DFT results

[r2SCAN+U] V16Bi3O32 (space group P1): 11 component of the elastic stiffness tensor in Voigt notation = 263 GPa, 12 component of the elastic stiffness tensor in Voigt notation = 111 GPa, 13 component of the elastic stiffness tensor in Voigt notation = 110 GPa, 22 component of the elastic stiffness tensor in Voigt notation = 220 GPa, 23 component of the elastic stiffness tensor in Voigt notation = 90.2 GPa, 33 component of the elastic stiffness tensor in Voigt notation = 268 GPa
[r2SCAN meta-GGA] Rh4Ir2Pt3 (space group C2/m): 46 component of the elastic stiffness tensor in Voigt notation = 0.6 GPa
[r2SCAN meta-GGA] AgAlSnS4 (space group I-4): 11 component of the elastic stiffness tensor in Voigt notation = 50.8 GPa, 12 component of the elastic stiffness tensor in Voigt notation = 21.3 GPa, 13 component of the elastic stiffness tensor in Voigt notation = 32.3 GPa, 33 component of the elastic stiffness tensor in Voigt notation = 49.7 GPa, 44 component of the elastic stiffness tensor in Voigt notation = 24.9 GPa, 66 component of the elastic stiffness tensor in Voigt notation = 20.6 GPa
[r2SCAN meta-GGA] Al2Ru2La2C (space group C2/m): 44 component of the elastic stiffness tensor in Voigt notation = 43.2 GPa, 55 component of the elastic stiffness tensor in Voigt notation = 37.2 GPa, 66 component of the elastic stiffness tensor in Voigt notation = 44.7 GPa, 15 component of the elastic stiffness tensor in Voigt notation = -15.4 GPa, 25 component of the elastic stiffness tensor in Voigt notation = -2.4 GPa, 35 component of the elastic stiffness tensor in Voigt notation = 0.2 GPa
[r2SCAN meta-GGA] AuPt2RhMg4 (space group R-3m) (remark: elastically unstable): 11 component of the elastic stiffness tensor in Voigt notation = 184 GPa, 12 component of the elastic stiffness tensor in Voigt notation = 112 GPa, 13 component of the elastic stiffness tensor in Voigt notation = 68.5 GPa, 33 component of the elastic stiffness tensor in Voigt notation = 227 GPa, 44 component of the elastic stiffness tensor in Voigt notation = -4.8 GPa, 14 component of the elastic stiffness tensor in Voigt notation = -58.7 GPa
[r2SCAN+rVV10] C16H16O2S (space group P-1): 11 component of the elastic stiffness tensor in Voigt notation = 24.6 GPa, 12 component of the elastic stiffness tensor in Voigt notation = 6.7 GPa, 13 component of the elastic stiffness tensor in Voigt notation = 7.0 GPa, 22 component of the elastic stiffness tensor in Voigt notation = 28.5 GPa, 23 component of the elastic stiffness tensor in Voigt notation = 12.3 GPa, 33 component of the elastic stiffness tensor in Voigt notation = 22.2 GPa
[r2SCAN+rVV10] Ti3InSe6 (space group R-3): 15 component of the elastic stiffness tensor in Voigt notation = 2.0 GPa
[r2SCAN meta-GGA] Y3Ni4Zn2 (space group C2/m): 11 component of the elastic stiffness tensor in Voigt notation = 135 GPa, 12 component of the elastic stiffness tensor in Voigt notation = 75.6 GPa, 13 component of the elastic stiffness tensor in Voigt notation = 68.7 GPa, 22 component of the elastic stiffness tensor in Voigt notation = 163 GPa, 23 component of the elastic stiffness tensor in Voigt notation = 89.0 GPa, 33 component of the elastic stiffness tensor in Voigt notation = 143 GPa
[r2SCAN meta-GGA] YMgCrS4 (space group Imma): 44 component of the elastic stiffness tensor in Voigt notation = 35.1 GPa, 55 component of the elastic stiffness tensor in Voigt notation = 37.3 GPa, 66 component of the elastic stiffness tensor in Voigt notation = 17.6 GPa
[r2SCAN meta-GGA] CuZrF6 (space group P-1): 11 component of the elastic stiffness tensor in Voigt notation = 42.1 GPa, 12 component of the elastic stiffness tensor in Voigt notation = -15.5 GPa, 13 component of the elastic stiffness tensor in Voigt notation = 16.4 GPa, 22 component of the elastic stiffness tensor in Voigt notation = 31.6 GPa, 23 component of the elastic stiffness tensor in Voigt notation = 15.7 GPa, 33 component of the elastic stiffness tensor in Voigt notation = 68.9 GPa
[r2SCAN+rVV10] Sn2CaSe3 (space group Immm): 11 component of the elastic stiffness tensor in Voigt notation = 92.5 GPa, 12 component of the elastic stiffness tensor in Voigt notation = 12.9 GPa, 13 component of the elastic stiffness tensor in Voigt notation = 54.5 GPa, 22 component of the elastic stiffness tensor in Voigt notation = 139 GPa, 23 component of the elastic stiffness tensor in Voigt notation = 14.3 GPa, 33 component of the elastic stiffness tensor in Voigt notation = 96.4 GPa
[r2SCAN+U] delafossite FeAgO2 (space group R-3m): 11 component of the elastic stiffness tensor in Voigt notation = 223 GPa, 12 component of the elastic stiffness tensor in Voigt notation = 82.5 GPa, 13 component of the elastic stiffness tensor in Voigt notation = 92.3 GPa, 33 component of the elastic stiffness tensor in Voigt notation = 406 GPa, 44 component of the elastic stiffness tensor in Voigt notation = 11.5 GPa, 14 component of the elastic stiffness tensor in Voigt notation = 0.2 GPa
[r2SCAN+rVV10] As2Se3 (space group P-3m1): 11 component of the elastic stiffness tensor in Voigt notation = 112 GPa, 12 component of the elastic stiffness tensor in Voigt notation = 30.4 GPa, 13 component of the elastic stiffness tensor in Voigt notation = 16.5 GPa, 33 component of the elastic stiffness tensor in Voigt notation = 46.5 GPa, 44 component of the elastic stiffness tensor in Voigt notation = 11.4 GPa, 14 component of the elastic stiffness tensor in Voigt notation = -1.1 GPa
[r2SCAN meta-GGA] PdHfAs (space group P-62m): 11 component of the elastic stiffness tensor in Voigt notation = 216 GPa, 12 component of the elastic stiffness tensor in Voigt notation = 130 GPa, 13 component of the elastic stiffness tensor in Voigt notation = 129 GPa, 33 component of the elastic stiffness tensor in Voigt notation = 215 GPa, 44 component of the elastic stiffness tensor in Voigt notation = 67.9 GPa
[r2SCAN meta-GGA] GaZnCu2 (space group Pmmn): 11 component of the elastic stiffness tensor in Voigt notation = 230 GPa, 12 component of the elastic stiffness tensor in Voigt notation = 92.3 GPa, 13 component of the elastic stiffness tensor in Voigt notation = 91.7 GPa, 22 component of the elastic stiffness tensor in Voigt notation = 190 GPa, 23 component of the elastic stiffness tensor in Voigt notation = 101 GPa, 33 component of the elastic stiffness tensor in Voigt notation = 179 GPa
[r2SCAN meta-GGA] PdZr4Mg (space group P4/mmm): 11 component of the elastic stiffness tensor in Voigt notation = 160 GPa, 12 component of the elastic stiffness tensor in Voigt notation = 54.4 GPa, 13 component of the elastic stiffness tensor in Voigt notation = 82.4 GPa, 33 component of the elastic stiffness tensor in Voigt notation = 75.5 GPa, 44 component of the elastic stiffness tensor in Voigt notation = 66.9 GPa, 66 component of the elastic stiffness tensor in Voigt notation = 30.3 GPa
[r2SCAN+U] NbMnBa2O6 (space group C2/c): 46 component of the elastic stiffness tensor in Voigt notation = -12.2 GPa
[r2SCAN+rVV10] C12H10Br2N2Zn (space group P-1): 45 component of the elastic stiffness tensor in Voigt notation = -1.0 GPa, 46 component of the elastic stiffness tensor in Voigt notation = -1.8 GPa, 56 component of the elastic stiffness tensor in Voigt notation = 1.1 GPa
[r2SCAN meta-GGA] Eu(ClO4)3 (space group P63/m): 11 component of the elastic stiffness tensor in Voigt notation = 35.5 GPa, 12 component of the elastic stiffness tensor in Voigt notation = 14.5 GPa, 13 component of the elastic stiffness tensor in Voigt notation = 26.3 GPa, 33 component of the elastic stiffness tensor in Voigt notation = 76.7 GPa, 44 component of the elastic stiffness tensor in Voigt notation = 25.2 GPa
[r2SCAN meta-GGA] Mg2TiNbN4 (space group P2/m): 44 component of the elastic stiffness tensor in Voigt notation = 131 GPa, 55 component of the elastic stiffness tensor in Voigt notation = 129 GPa, 66 component of the elastic stiffness tensor in Voigt notation = 194 GPa, 15 component of the elastic stiffness tensor in Voigt notation = 8.1 GPa, 25 component of the elastic stiffness tensor in Voigt notation = -7.3 GPa, 35 component of the elastic stiffness tensor in Voigt notation = -1.7 GPa
[r2SCAN meta-GGA] In12ZnCa3 (space group P4/mmm): 11 component of the elastic stiffness tensor in Voigt notation = 59.3 GPa, 12 component of the elastic stiffness tensor in Voigt notation = 36.7 GPa, 13 component of the elastic stiffness tensor in Voigt notation = 31.9 GPa, 33 component of the elastic stiffness tensor in Voigt notation = 59.7 GPa, 44 component of the elastic stiffness tensor in Voigt notation = 15.5 GPa, 66 component of the elastic stiffness tensor in Voigt notation = 23.6 GPa
[r2SCAN+U] V3Ca2O8 (space group C2/m): 46 component of the elastic stiffness tensor in Voigt notation = 2.9 GPa
[r2SCAN+U+rVV10] Au2NiF8 (space group C2): 11 component of the elastic stiffness tensor in Voigt notation = 145 GPa, 12 component of the elastic stiffness tensor in Voigt notation = 46.8 GPa, 13 component of the elastic stiffness tensor in Voigt notation = 14.2 GPa, 22 component of the elastic stiffness tensor in Voigt notation = 84.0 GPa, 23 component of the elastic stiffness tensor in Voigt notation = 20.5 GPa, 33 component of the elastic stiffness tensor in Voigt notation = 42.6 GPa
[r2SCAN+U] Ti4O7 (space group P1): 11 component of the elastic stiffness tensor in Voigt notation = 289 GPa, 12 component of the elastic stiffness tensor in Voigt notation = 126 GPa, 13 component of the elastic stiffness tensor in Voigt notation = 144 GPa, 22 component of the elastic stiffness tensor in Voigt notation = 302 GPa, 23 component of the elastic stiffness tensor in Voigt notation = 128 GPa, 33 component of the elastic stiffness tensor in Voigt notation = 301 GPa